First-principles data

DFT-PBE gives Os$_2$VTa (Fm$\bar{3}$m) a volume of the conventional unit cell (Z = 4) of 241.1 Å³.
DFT-PBEsol gives Be$_4$Te$_3$Se (P$\bar{4}$3m) a volume of the unit cell of 166.0 Å³ and a number of formula units Z of 1.
DFT-PBEsol gives SnInCu (P6$_3$mc) a volume of the conventional unit cell (6 atoms) of 126.6 Å³.
MS0 gives CsNaI2 (P4/nmm) a volume of the unit cell of 389.4 Å³ and a number of formula units Z of 2.
PET-OMat-S (machine-learned potential) gives RhN2 (Pnnm) a volume of the conventional unit cell of 55.92 Å³, a number of atoms in the cell of 6 and a volume per atom of 9.320 Å³.
DFT-PBEsol gives NiSrSO$_6$ (P312) a cell volume V of 102.6 Å³, a number of formula units Z of 1 and a volume per atom of 11.40 Å³.
r2SCAN+D3(BJ)-ATM gives AlZn$_2$MgCa (I$\bar{4}$m2) a volume of the conventional unit cell (Z = 2) of 202.6 Å³ and a volume per atom of 20.26 Å³.
DFT-r2SCAN predicts that Ti$_2$CAs (R$\bar{3}$m) has a cell volume V (hexagonal axes, 12 atoms) of 160.7 Å³.
DFT (LDA) gives AlIn$_2$N$_3$ (I$\bar{4}$m2) a unit cell volume (12 atoms) of 160.6 Å³.
DFT-r2SCAN gives Be$_3$MoHf$_2$ (P6$_3$/mmc) a unit cell volume of 168.6 Å³ and a number of atoms in the cell of 12.
DFT-r2SCAN predicts that Ga$_2$CuAgS$_2$Te$_2$ (C2) has a cell volume (16 atoms) of 387.1 Å³.
DFT (LDA) gives Cu$_3$Ir (P6$_3$/mmc) a cell volume (Z = 2) of 94.75 Å³.
r2SCAN+rVV10 predicts that AcKS$_2$ (P4/mmm) has a unit cell volume of 106.3 Å³, a number of atoms in the cell of 4 and a volume per atom of 26.57 Å³.
DFT-PBEsol predicts that GaCo$_2$Nb$_2$As (I$\bar{4}$2d) has a conventional cell volume of 358.7 Å³ and a number of atoms in the cell of 24.
TPSS gives tantalum pentoxide (C2/m) a volume of the conventional unit cell of 261.0 Å³ and a number of atoms in the cell of 14.
PET-OMat-S (machine-learned potential) gives Al$_2$In$_3$P$_4$As (Imm2) a cell volume of 491.1 Å³, a number of atoms in the cell of 20 and a volume per atom of 24.55 Å³.
r2SCAN+rVV10 predicts that BiLiRb$_2$Cl$_6$ (Fm$\bar{3}$m) has a unit-cell volume (Z = 4) of 1120 Å³.
DFT-r2SCAN gives AuRu$_2$La$_3$ (P4/mmm) a unit-cell volume (Z = 1) of 142.9 Å³.
DFT-PBE gives V$_2$CrLiO$_6$ (C2/c) a conventional cell volume (40 atoms) of 448.4 Å³ and a volume per atom of 11.21 Å³.
HISS gives MoWGe$_4$ (P4/mmm) a cell volume of 87.95 Å³ and a number of formula units Z of 1.
DFT-r2SCAN gives RuZnCuO$_4$ (Imma) a conventional cell volume of 305.8 Å³ and a number of atoms in the cell of 28.
DFT-r2SCAN predicts that PbTiSr$_2$O$_6$ (Fm$\bar{3}$m) has a unit cell volume of 536.5 Å³ and a number of atoms in the cell of 40.
optB86b-vdW predicts that Ta3ZrW2 (P4/mmm) has a unit cell volume (6 atoms) of 107.0 Å³.
DFT (LDA) predicts that Cd$_2$Si$_2$Sb$_3$I$_3$ (Cm) has a cell volume V (20 atoms) of 559.2 Å³ and a volume per atom of 27.96 Å³.